DFT results

Q: What does DD-RSH-CAM give for Cl<sub>F</sub> in AuOF (#148)?
A: The trap level E<sub>t</sub> − E<sub>v</sub> (0/+) is 0.96 eV and the trap depth E<sub>c</sub> − E<sub>t</sub> (0/+) is 4.24 eV.

Task: estimate the HSE06 result for Tl on Si's site in amorphous Si3N4 (mean over sites) (remark: this method failed its lab check in oxides; a learned potential made the glass; the carrier often lies away from the defect).
Answer: trap level E<sub>t</sub> − E<sub>v</sub> (-/0) 0.71 eV and trap depth E<sub>c</sub> − E<sub>t</sub> (-/0) 3.50 eV

Task: estimate the HSE06 result for interstitial H in AgCd2InS4 (I-42m).
Answer: trap level E<sub>t</sub> − E<sub>v</sub> (0/+) 1.74 eV and trap depth E<sub>c</sub> − E<sub>t</sub> (0/+) 0.03 eV

Q: What does r2SCAN with HSE06 band edges give for O<sub>i</sub> in TeO<sub>3</sub> (#167)?
A: The trap level E<sub>t</sub> − E<sub>v</sub> (0/+) is 2.54 eV and the trap depth E<sub>c</sub> − E<sub>t</sub> (0/+) is 0.39 eV.

Task: estimate the r²SCAN result for interstitial Ag in amorphous SiO2 (mean over sites) (remark: the same calculation in HSE06 failed its lab check; a learned potential made the glass).
Answer: trap level E<sub>t</sub> − E<sub>v</sub> (0/+) 4.07 eV and trap level E<sub>t</sub> − E<sub>v</sub> (-/0) 5.32 eV

Q: What does HSE06 give for H<sub>i</sub> in molybdenite (MoS<sub>2</sub>) (#194)?
A: The trap level E<sub>t</sub> − E<sub>v</sub> (0/+) is 1.01 eV and the trap depth E<sub>c</sub> − E<sub>t</sub> (0/+) is 0.45 eV.

Q: What does r2SCAN with HSE06 band edges give for Si<sub>Ga</sub> in GaVO<sub>4</sub> (#63) (remark: further charges may be stable)?
A: The trap level E<sub>t</sub> − E<sub>v</sub> (0/+) is 3.84 eV and the trap depth E<sub>c</sub> − E<sub>t</sub> (0/+) is 0.92 eV.

Q: What does HSE06 give for Al<sub>La</sub>-Al<sub>La</sub> in A-type La<sub>2</sub>O<sub>3</sub> (remark: some electrons of Al_La–Al_La(-2) may be the host's own)?
A: The trap level E<sub>t</sub> − E<sub>v</sub> (2-/0) is 4.97 eV and the trap depth E<sub>c</sub> − E<sub>t</sub> (2-/0) is 0.34 eV.

Q: What does HSE06 give for Te<sub>Cd</sub> in CdZn<sub>2</sub>Te<sub>3</sub> (#9)?
A: The trap level E<sub>t</sub> − E<sub>v</sub> (+/2+) is 0.12 eV, the trap depth E<sub>c</sub> − E<sub>t</sub> (+/2+) is 1.89 eV, the trap level E<sub>t</sub> − E<sub>v</sub> (0/+) is 0.49 eV, the trap depth E<sub>c</sub> − E<sub>t</sub> (0/+) is 1.53 eV, the trap level E<sub>t</sub> − E<sub>v</sub> (-/0) is 1.49 eV and the trap depth E<sub>c</sub> − E<sub>t</sub> (-/0) is 0.52 eV.

Task: estimate the HSE06 result for Fe<sub>Te</sub> in monoclinic Bi<sub>2</sub>Te<sub>2</sub>O<sub>5</sub>(TeO<sub>3</sub>)<sub>2</sub> (site 4e at 0.04 0.16 0.25) (remark: further charges may be stable).
Answer: trap level E<sub>t</sub> − E<sub>v</sub> (2-/-) 2.09 eV and trap depth E<sub>c</sub> − E<sub>t</sub> (2-/-) 1.98 eV

Q: What does HSE06 give for V<sub>Zn</sub> in RbNaZn<sub>2</sub>P<sub>2</sub> (#164)?
A: The trap level E<sub>t</sub> − E<sub>v</sub> (-/2+) is 0.37 eV, the trap depth E<sub>c</sub> − E<sub>t</sub> (-/2+) is 1.24 eV, the trap level E<sub>t</sub> − E<sub>v</sub> (2-/-) is 0.88 eV and the trap depth E<sub>c</sub> − E<sub>t</sub> (2-/-) is 0.73 eV.

Q: What does HSE06 give for Sn<sub>Bi</sub> in Bi<sub>2</sub>In<sub>4</sub>S<sub>9</sub> (#165) (remark: further charges may be stable)?
A: The trap level E<sub>t</sub> − E<sub>v</sub> (-/+) is 1.22 eV and the trap depth E<sub>c</sub> − E<sub>t</sub> (-/+) is 0.73 eV.